Calculated properties

We ran r2SCAN+DMFT at 600 K, paramagnetic on perovskite HoVO$_3$ (double counting: following, kelvin: 600) (remark: 4f moments left out) and found that its largest dynamically screened local magnetic moment along a single axis in the paramagnetic phase (DMFT) is 1.91 μ_B.